Simulation summary

Formula, Space group, Method, Remark, Result
Ti₄InAlN₂, P6̄m2, DFT-PBE, -, unit-cell volume (8 atoms) 111.1 Å³
Lu2GeSiO7, Pm, DFT-PBE, -, unit cell volume 283.9 Å³; number of atoms in the cell 22
PbSiCSn, R3m, rVV10, -, "cell volume (hexagonal axes, 12 atoms) 250.5 Å³"
Mo2RhAl, P4/mmm, DFT (r2SCAN), -, unit cell volume (4 atoms) 59.08 Å³
Ba₂Au₄Ga₃Sn, P4̄m2, DFT (r2SCAN), -, conventional cell volume 236.9 Å³; number of formula units Z 1; volume per atom 23.69 Å³
ordered Cd₀.₅Zn₀.₅O, P4̄m2, MACE-MPA-0 (machine-learned potential), -, unit cell volume (4 atoms) 58.08 Å³; volume per atom 14.52 Å³
Cu₄AlGaO₇, P6₃/mmc, DFT-PBEsol, doubtful, unit-cell volume 276.5 Å³; number of atoms in the cell 26
LiSc₁₂(NH)(NH₂)₅F₃₀, P1, DFT (r2SCAN), -, unit-cell volume 732.0 Å³; number of formula units Z 1
Ba₂MnRuO₆, C2/m, DFT (r2SCAN), -, unit-cell volume 796.2 Å³; number of atoms in the cell 60
CoGaGe, F4̄3m, DFT (LDA), -, volume of the unit cell (12 atoms) 168.3 Å³
Rb₂MgThSe₄, P2/m, DFT (r2SCAN), -, cell volume V (Z = 1) 246.6 Å³
LiAgMgC₂O₆, P1, DFT-PBEsol, -, unit cell volume 112.8 Å³; number of atoms in the cell 11; volume per atom 10.26 Å³
Pu2TaRh9, P-3m1, DFT (r2SCAN), -, cell volume (Z = 1) 182.7 Å³; volume per atom 15.23 Å³
Hf3Ta2N5, C2/m, DFT (r2SCAN), -, unit-cell volume 223.7 Å³; number of formula units Z 2; volume per atom 11.18 Å³
Hf₂SiN, P6₃/mmc, DFT (r2SCAN), -, cell volume V 118.0 Å³; number of formula units Z 2; volume per atom 14.75 Å³
AgGaOS, R3m, MACE-MPA-0 (machine-learned potential), -, "volume of the conventional unit cell (hexagonal axes, 12 atoms) 177.0 Å³"
Ca₃TiO₅, P2₁/m, DFT (r2SCAN), -, conventional cell volume 1023 Å³; number of atoms in the cell 72; volume per atom 14.21 Å³
SnGeSi₄, Cm, DFT-PBEsol, -, unit cell volume 585.8 Å³; number of atoms in the cell 24; volume per atom 24.41 Å³
Cu₅CdO₆, Cm, MACE-MPA-0 (machine-learned potential), -, volume of the unit cell 297.7 Å³; number of formula units Z 2
Fe₄PdPtB₄, P4/m, DFT-PBEsol, -, volume of the conventional unit cell 94.21 Å³; number of atoms in the cell 10
TiMn3RuP4, C2/m, r2SCAN+rVV10, -, unit cell volume (36 atoms) 493.9 Å³
NaCl-type SrTe, -, DFT-PBEsol, -, conventional cell volume (Z = 4) 289.3 Å³
Fe₁₀Ga₃Sb₄, P6₃/m, DFT (r2SCAN), -, volume of the unit cell (Z = 2) 524.3 Å³
GaBSi4P2, I-4, PBEsol+D3, -, volume of the conventional unit cell 277.5 Å³; number of formula units Z 2
La₁₀Sn₄O₃, I4/mmm, DFT (r2SCAN), -, unit-cell volume (34 atoms) 934.3 Å³
Ba₂Cu, P3̄m1, SOGGA, -, volume of the unit cell 133.2 Å³; number of atoms in the cell 3
Cd₂PbS₃, P3̄m1, B3PW91, -, unit cell volume (6 atoms) 134.5 Å³; volume per atom 22.42 Å³
InGaY2N4, P-42m, DFT-PBEsol, -, volume of the conventional unit cell (8 atoms) 125.7 Å³
W₂Ru₇Ni, P3m1, DFT-PBEsol, -, unit cell volume (10 atoms) 135.9 Å³
Bi₆Se₅, C2/m, GAM, -, unit cell volume 729.2 Å³; number of formula units Z 2
wurtzite AlSb, P6₃mc, r2SCAN+rVV10, -, unit-cell volume 116.7 Å³; number of atoms in the cell 4
Dy3BiO4Cl4, Amm2, r2SCAN+rVV10, -, cell volume (24 atoms) 411.1 Å³; volume per atom 17.13 Å³